Computed values

## K6MnTe4 [P63mc, #186]
r2SCAN+rVV10 results
shear modulus μ: 8.0 GPa
E: 20.8 GPa
Poisson's ratio: 0.30
density: 3.11 g/cc
incompressibility K: 16.2 GPa
universal anisotropy index A^U: 0.69

## Mg6CuGa2 [P-62m, #189]
r²SCAN results
shear modulus μ: 31.3 GPa
E: 78.6 GPa
Poisson's ratio: 0.26
density: 3.39 g/cc
incompressibility K: 52.9 GPa
universal anisotropy index A^U: 0.26

## Ni2Pd5 [I4/mmm, #139]
r²SCAN results
shear modulus μ: 63.8 GPa
E: 172 GPa
Poisson's ratio: 0.35
density: 11.2 g/cc
incompressibility K: 190 GPa
universal anisotropy index A^U: 1.1

## TiNbZn6 [P4/mmm]
r²SCAN results
shear modulus μ: 63.5 GPa
E: 162 GPa
Poisson's ratio: 0.28
density: 7.50 g/cc
incompressibility K: 120 GPa
universal anisotropy index A^U: 1.0

## Cs2KMnF6 [I4/mmm, #139]
r2SCAN+U results
shear modulus μ: 18.6 GPa
E: 48.1 GPa
Poisson's ratio: 0.30
density: 4.26 g/cc
incompressibility K: 39.1 GPa
universal anisotropy index A^U: 0.32
measured: density 4.24 g/cm³ (powder, pycnometry)

## Tm(NO3)3 [P21/c, #14]
r2SCAN+rVV10 results
shear modulus μ: 16.9 GPa
E: 42.6 GPa
Poisson's ratio: 0.26
density: 3.86 g/cc
incompressibility K: 26.3 GPa
universal anisotropy index A^U: 1.7

## RhHf7Zr8O32 [P1]
r²SCAN results
shear modulus μ: 102 GPa
E: 260 GPa

## HfBe13 [Fm-3c, #226]
r²SCAN results
shear modulus μ: 139 GPa
E: 307 GPa
Poisson's ratio: 0.10
density: 3.99 g/cc
incompressibility K: 129 GPa
universal anisotropy index A^U: 0.07
measured: density 3.93 g/cm³ (X-ray)

## AgRh2F12 [P-1, #2]
r2SCAN+rVV10 results
shear modulus μ: 10.8 GPa
E: 28.2 GPa
Poisson's ratio: 0.31
density: 4.58 g/cc
incompressibility K: 23.7 GPa
universal anisotropy index A^U: 1.1

## Ba2Pd2Au [Immm, #71]
r²SCAN results
shear modulus μ: 18.3 GPa
E: 49.3 GPa
Poisson's ratio: 0.35
density: 8.59 g/cc
incompressibility K: 54.0 GPa
universal anisotropy index A^U: 0.73

## CsTaF6 [R-3, #148]
r²SCAN results
shear modulus μ: 7 GPa
E: 18 GPa

## Mg2Sn3O8 [P63mc, #186]
r2SCAN+rVV10 results
shear modulus μ: 63 GPa
E: 164 GPa